AgMg(SO₄)₂ (C2/m, #12); HSE06; sizes of the largest moments within atomic spheres (Ag): 0.55 μB
ZnCoCl₄ (C222₁, #20); HSE06; sizes of the largest moments within atomic spheres (Co): 2.61 μB
Ag₂Mg₃(AsO₄)₃ (C2/c, #15); HSE06; sizes of the largest moments within atomic spheres (Ag): 0.51 μB; sizes of the largest moments within atomic spheres (O): 0.12 μB
Rb₃In₃RhO₈ (R3̄m, #166); HSE06; sizes of the largest moments within atomic spheres (Rh): 0.64 μB
Cs₂BiF₆ (Fm3̄m, #225); HSE06; sizes of the largest moments within atomic spheres (Bi): 0.14 μB; sizes of the largest moments within atomic spheres (F): 0.13 μB
Li₅Ni₃Ti₂O₁₀ (P1̄, #2); HSE06; sizes of the largest moments within atomic spheres (Ni): 1.66 μB; sizes of the largest moments within atomic spheres (O): 0.15 μB
InB₄O₇ (Pmn2₁, #31); HSE06; sizes of the largest moments within atomic spheres (In): 0.19 μB